DFT results

According to r²SCAN, the Ta-Ni-Zn compound Ta₂Ni₂Zn [P4/mbm, tetragonal] has a unit cell volume of 142.5 Å³ and a number of formula units Z of 2.